Computed values

| Crystal | Symmetry | Case | Theory | Electronic specific-heat coefficient γ [mJ/(mol K²)] | experiment |
|---|---|---|---|---|---|
| tetragonal Rh2ScSi | I4/mmm, #139 | (100) surface plane, 8.2 Å film | PBEsol+DMFT | 3.524 | - |
| monoclinic V2ZrS5Se | Cm, #8 | - | PBEsol+DMFT | 38.214 | - |
| AlB2-type VB2 | P6/mmm | +3% shear strain between [0001] and [1-100] | PBEsol+DMFT | 3.573 | unstrained VB2 (P6/mmm): Sommerfeld coefficient 4.83 mJ/(mol K²) |
| cubic GaRhHfMg | F-43m, #216 | - | PBEsol+DMFT | 5.448 | - |
| tetragonal NiRhLaSi2 | I-4m2, #119 | - | PBEsol+DMFT | 12.625 | - |
| tetragonal CoHf2N2 | I4/mmm, #139 | - | PBEsol+DMFT | 7.715 | - |
| monoclinic NiIr2La2 | C2/m, #12 | - | PBEsol+DMFT | 7.100 | - |
| BaFeRhAs2 | I-4m2 | - | PBEsol+DMFT | 8.590 | - |
| 1T-NbS2 | - | - | PBEsol+DMFT | 5.514 | NbS2 (phase not stated): Sommerfeld coefficient 10.71 mJ/(mol K²) |
| tetragonal CuPdAsO | P4/nmm, #129 | - | PBEsol+DMFT | 10.872 | - |
| tetragonal InZn2MnN | P4/mmm, #123 | on the lattice of MnCo2InN | PBEsol+DMFT | 33.235 | - |
| ZrNbMo | P3m1 | - | PBEsol+DMFT | 8.439 | - |
| hexagonal Ag3CuTi2 | P-6m2, #187 | - | PBEsol+DMFT | 13.704 | - |
| trigonal Al2NiZn3La2 | P3m1, #156 | - | PBEsol+DMFT | 15.720 | - |
| cubic RuW | Pm-3m, #221 | - | PBEsol+DMFT | 14.778 | - |
| cubic GaPd2Y | Fm-3m, #225 | - | PBEsol+DMFT | 4.788 | - |